First-principles data

Calculations on Ir$_{4}$MgSc$_{3}$ [#229] (face: (1 1 0)) with r2SCAN, with faces that a learned potential relaxed and DFT didn't yield an energy of formation of a 5 nm nanocrystal based on surface slabs optimised with an ML potential instead of DFT of -0.641 eV/atom.